Au1 Rb1 Te1 in Pmma, orthorhombic by r²SCAN+rVV10 → change of the mean refractive index with pressure 94.54 10⁻³ per GPa, largest stress-optic coefficient 235.23 per TPa, largest acousto-optic figure of merit for longitudinal sound 2051.87 10⁻¹⁵ s³/kg, largest Brillouin figure n⁷p²/ρv 9169 10⁻⁹ m² s/kg
Cu1 K2 P1 in Cmcm, orthorhombic by r²SCAN+rVV10 → change of the mean refractive index with pressure 22.57 10⁻³ per GPa, largest stress-optic coefficient 99.06 per TPa, largest acousto-optic figure of merit for longitudinal sound 183.4 10⁻¹⁵ s³/kg, largest Brillouin figure n⁷p²/ρv 715.7 10⁻⁹ m² s/kg
P2 S6 Sn1 Sr1 in P21, monoclinic by r²SCAN+rVV10 → change of the mean refractive index with pressure 62.83 10⁻³ per GPa, largest stress-optic coefficient 18.53 per TPa, largest acousto-optic figure of merit for longitudinal sound 150.35 10⁻¹⁵ s³/kg, largest Brillouin figure n⁷p²/ρv 3167 10⁻⁹ m² s/kg
K2CdO2 in Pbcn by r2SCAN → change of the mean refractive index with pressure 0.93 10⁻³ per GPa, largest stress-optic coefficient 7.34 per TPa, largest acousto-optic figure of merit for longitudinal sound 2.15 10⁻¹⁵ s³/kg, largest Brillouin figure n⁷p²/ρv 12.8 10⁻⁹ m² s/kg
Br3 Rb1 in P21, monoclinic by r²SCAN+rVV10 → change of the mean refractive index with pressure 71.90 10⁻³ per GPa, largest acousto-optic figure of merit for longitudinal sound 370.77 10⁻¹⁵ s³/kg, largest Brillouin figure n⁷p²/ρv 3578 10⁻⁹ m² s/kg
Br12 Ca7 Hg5 O6 in Pm, monoclinic by r²SCAN+rVV10 → change of the mean refractive index with pressure 22.45 10⁻³ per GPa, largest stress-optic coefficient 30.9 per TPa, largest acousto-optic figure of merit for longitudinal sound 30.55 10⁻¹⁵ s³/kg, largest Brillouin figure n⁷p²/ρv 711.3 10⁻⁹ m² s/kg
CsCl-type CsI in Pm-3m by r²SCAN+rVV10 → change of the mean refractive index with pressure 42.35 10⁻³ per GPa, largest stress-optic coefficient 15.11 per TPa, largest acousto-optic figure of merit for longitudinal sound 38.5 10⁻¹⁵ s³/kg
Ba1 I6 In1 Tl3 in I4mm, tetragonal by r2SCAN → change of the mean refractive index with pressure 77.09 10⁻³ per GPa, largest stress-optic coefficient 114.12 per TPa, largest acousto-optic figure of merit for longitudinal sound 205.52 10⁻¹⁵ s³/kg, largest Brillouin figure n⁷p²/ρv 1577.6 10⁻⁹ m² s/kg
CsBaAs in Pnma by r²SCAN+rVV10 → change of the mean refractive index with pressure 27.97 10⁻³ per GPa, largest stress-optic coefficient 35.58 per TPa, largest acousto-optic figure of merit for longitudinal sound 58.5 10⁻¹⁵ s³/kg, largest Brillouin figure n⁷p²/ρv 548.6 10⁻⁹ m² s/kg
As1 O4 Rb1 Zn1 in P21, monoclinic by r2SCAN → change of the mean refractive index with pressure 10.17 10⁻³ per GPa, largest stress-optic coefficient 11.63 per TPa, largest acousto-optic figure of merit for longitudinal sound 7.38 10⁻¹⁵ s³/kg, largest Brillouin figure n⁷p²/ρv 126.8 10⁻⁹ m² s/kg
antifluorite K2Te by r²SCAN+rVV10 → change of the mean refractive index with pressure 9.22 10⁻³ per GPa, largest stress-optic coefficient 4.9 per TPa, largest acousto-optic figure of merit for longitudinal sound 1.40 10⁻¹⁵ s³/kg, largest Brillouin figure n⁷p²/ρv 24.2 10⁻⁹ m² s/kg
Na1 O1 Tl1 in C2/m, monoclinic by r²SCAN+rVV10 → change of the mean refractive index with pressure 29.81 10⁻³ per GPa, largest acousto-optic figure of merit for longitudinal sound 110.91 10⁻¹⁵ s³/kg, largest Brillouin figure n⁷p²/ρv 1779 10⁻⁹ m² s/kg
LiCuBr2 in I-42d by r2SCAN → change of the mean refractive index with pressure 14.74 10⁻³ per GPa, largest stress-optic coefficient 35.5 per TPa, largest acousto-optic figure of merit for longitudinal sound 13.26 10⁻¹⁵ s³/kg
Tl3AsO4 in P63 by r²SCAN+rVV10 → change of the mean refractive index with pressure 103.71 10⁻³ per GPa, largest stress-optic coefficient 32.2 per TPa, largest acousto-optic figure of merit for longitudinal sound 282.16 10⁻¹⁵ s³/kg, largest Brillouin figure n⁷p²/ρv 1904.4 10⁻⁹ m² s/kg
RbBr2Cl in Pnma by r²SCAN+rVV10 → change of the mean refractive index with pressure 57.44 10⁻³ per GPa, largest stress-optic coefficient 84.8 per TPa, largest acousto-optic figure of merit for longitudinal sound 158.7 10⁻¹⁵ s³/kg, largest Brillouin figure n⁷p²/ρv 2009.4 10⁻⁹ m² s/kg
As1 Br1 Ra2 in R-3m, rhombohedral by r²SCAN+rVV10 → change of the mean refractive index with pressure 29.52 10⁻³ per GPa, largest stress-optic coefficient 19.07 per TPa, largest acousto-optic figure of merit for longitudinal sound 78.7 10⁻¹⁵ s³/kg, largest Brillouin figure n⁷p²/ρv 750.4 10⁻⁹ m² s/kg